Calculated properties

Crystal & Method & Remark & Result \\
\hline
orthorhombic Ta$_3$N$_5$(001) with a tetragonal LaSF(001) overlayer & r2SCAN+rVV10 & - & work of separation 0.729 J/m^2; shortest nearest-neighbour distance across the interface 2.60 Å; interface dipole Δ 0.278 eV \\
tetragonal TeO$_2$(100) with a cubic NaCl(100) overlayer & r2SCAN+rVV10 & - & work of separation 0.249 J/m^2; shortest nearest-neighbour distance across the interface 2.36 Å; interface dipole Δ 0.522 eV \\
TiN(001) (rock salt structure)/Ni(111) interface & r2SCAN+rVV10 & - & work of separation 2.78 J/m^2; work of adhesion W$_{ad}$ (at most 2γ_metal) 2.78 J/m^2; wetting angle 83 °; separation between the metal and substrate slabs 2.07 Å \\
Fm-3m CaSe(100) on I4/mmm BaO2(001) & r2SCAN+rVV10 & - & work of separation 0.42 J/m^2; shortest nearest-neighbour distance across the interface 2.50 Å; interface dipole Δ 0.61 eV \\
hexagonal LiPd(10-10) with a tetragonal Sr$_2$Nb$_5$O$_9$(001) overlayer & r2SCAN+rVV10 & - & work of separation 1.89 J/m^2; shortest nearest-neighbour distance across the interface 1.87 Å; ΔΦ (film relative to the substrate) -0.25 eV \\
tetragonal Cu$_2$HgSiTe$_4$(103) with a rhombohedral MoS$_2$(0001) overlayer & r2SCAN+rVV10 & - & work of separation 0.28 J/m^2; shortest nearest-neighbour distance across the interface 2.28 Å; interface dipole Δ -0.07 eV \\
tetragonal Si$_3$Ge(112) [diamond structure (110)] with a hexagonal TaB$_2$(0001) overlayer & r2SCAN+rVV10 & this method failed a lab check: work of separation & work of separation 4.06 J/m^2 \\
Pm-3m TiRe(110) on Pm-3m NbRh3(110) & r2SCAN+rVV10 & - & work of separation 5.00 J/m^2; shortest nearest-neighbour distance across the interface 2.41 Å; ΔΦ (film relative to the substrate) 0.390 eV \\
R3m GeTe(11-20) on Fm-3m CrN(100) & r2SCAN+rVV10 & - & work of separation 0.877 J/m^2; shortest nearest-neighbour distance across the interface 2.61 Å; interface dipole Δ 0.403 eV \\
cubic InP(110) with a monoclinic Ga$_4$GeO$_8$(001) overlayer & r2SCAN+rVV10 & - & work of separation 0.74 J/m^2; shortest nearest-neighbour distance across the interface 1.66 Å; interface dipole Δ 0.78 eV \\
P42/nmc HfO2(100) on Ia-3 In2O3(110) & r2SCAN+rVV10 & - & work of separation 3.02 J/m^2; shortest nearest-neighbour distance across the interface 2.07 Å; interface dipole Δ -0.07 eV \\
Fm-3m PrH2(111) on P-6m2 GaSe(0001) & r2SCAN+rVV10 & this method failed a lab check: work of separation & work of separation 0.57 J/m^2 \\